Calculated properties

According to a learned potential (on structures that it relaxed and DFT didn't), BaAu2O2 (I41/amd) (ion: Au, by: vacancy, directions: 1) has a MLIP migration energy for vacancy-mediated Au diffusion along the most favorable pathway of 0.89 eV.